Q: What does r²SCAN give for monoclinic Ti6Mo2Zn (#12)?
A: The Ti 3d PDOS per atom integrated over occupied states is 2.9, the occupied Ti 3d band center relative to the Fermi level is -1.32 eV, the Mo 4d PDOS per atom integrated over occupied states is 5.6, the occupied Mo 4d band center relative to the Fermi level is -1.90 eV, the Zn 3d PDOS per atom integrated over occupied states is 9.9 and the occupied Zn 3d band center relative to the Fermi level is -7.08 eV.

Task: estimate the r²SCAN result for tetragonal LaAgAsO (#129).
Answer: As 4s PDOS per atom integrated over occupied states 1.7, occupied As 4s band center relative to the Fermi level -10.59 eV, As 4p PDOS per atom integrated over occupied states 3.9, occupied As 4p band center relative to the Fermi level -2.17 eV, O 2p PDOS per atom integrated over occupied states 4.7 and occupied O 2p band center relative to the Fermi level -3.44 eV

Q: What does r2SCAN+rVV10 give for K2Ti2Se5 (C2/c)?
A: The K 3p PDOS per atom integrated over occupied states is 6.0, the centre of gravity of the occupied K 3p states with respect to the top of the valence band is -13.20 eV, the Ti 3d PDOS per atom integrated over occupied states is 2.6, the centre of gravity of the occupied Ti 3d states with respect to the top of the valence band is -2.09 eV, the Se 4p PDOS per atom integrated over occupied states is 4.7 and the centre of gravity of the occupied Se 4p states with respect to the top of the valence band is -1.91 eV.

Q: What does r²SCAN give for orthorhombic IrPd (#59)?
A: The Ir 5d PDOS per atom integrated over occupied states is 7.8, the occupied Ir 5d band center relative to the Fermi level is -3.63 eV, the Pd 4d PDOS per atom integrated over occupied states is 9.2 and the occupied Pd 4d band center relative to the Fermi level is -3.15 eV.

Q: What does r²SCAN give for monoclinic trilead diarsenate (#14)?
A: The As 4p PDOS per atom integrated over occupied states is 1.2, the centre of gravity of the occupied As 4p states with respect to the top of the valence band is -4.60 eV, the O 2p PDOS per atom integrated over occupied states is 4.9 and the centre of gravity of the occupied O 2p states with respect to the top of the valence band is -2.43 eV.

Q: What does r²SCAN give for Sc2GaBi (Cmcm)?
A: The Bi 6s PDOS per atom integrated over occupied states is 1.7, the occupied Bi 6s band center relative to the Fermi level is -11.08 eV, the Bi 6p PDOS per atom integrated over occupied states is 3.9 and the occupied Bi 6p band center relative to the Fermi level is -2.54 eV.

Q: What does r²SCAN give for monoclinic Sr3In2Ge4 (#12)?
A: The Ge 4p PDOS per atom integrated over occupied states is 3.3 and the occupied Ge 4p band center relative to the Fermi level is -2.44 eV.

Q: What does r²SCAN give for cubic Mo5Re24 (#217)?
A: The Mo 4d PDOS per atom integrated over occupied states is 5.2, the occupied Mo 4d band center relative to the Fermi level is -2.81 eV, the Re 5d PDOS per atom integrated over occupied states is 5.9 and the occupied Re 5d band center relative to the Fermi level is -3.41 eV.

Q: What does r²SCAN give for orthorhombic Sc2RhGa3 (#69)?
A: The Ga 4p PDOS per atom integrated over occupied states is 2.4 and the occupied Ga 4p band center relative to the Fermi level is -3.21 eV.

Task: estimate the r2SCAN+rVV10 result for RbAuPuS3 (Cmcm).
Answer: Rb 4p PDOS per atom integrated over occupied states 6.0, centre of gravity of the occupied Rb 4p states with respect to the top of the valence band -10.78 eV, Au 5d PDOS per atom integrated over occupied states 9.5, centre of gravity of the occupied Au 5d states with respect to the top of the valence band -3.89 eV, Pu 6d PDOS per atom integrated over occupied states 2.5 and Pu 5f PDOS per atom integrated over occupied states 5.1

Q: What does r2SCAN+rVV10 give for monoclinic C10H8B2N4F4 (#12)?
A: The C 2p PDOS per atom integrated over occupied states is 2.7, the centre of gravity of the occupied C 2p states with respect to the top of the valence band is -5.21 eV, the H 1s PDOS per atom integrated over occupied states is 0.7, the centre of gravity of the occupied H 1s states with respect to the top of the valence band is -6.65 eV, the B 2p PDOS per atom integrated over occupied states is 1.1 and the centre of gravity of the occupied B 2p states with respect to the top of the valence band is -7.31 eV.

Task: estimate the r²SCAN result for cubic Y3Co6Ga2 (#229).
Answer: Y 4d PDOS per atom integrated over occupied states 2.3, occupied Y 4d band center relative to the Fermi level -2.23 eV, Co 3d PDOS per atom integrated over occupied states 7.8, occupied Co 3d band center relative to the Fermi level -2.30 eV, Ga 4s PDOS per atom integrated over occupied states 1.2 and occupied Ga 4s band center relative to the Fermi level -7.25 eV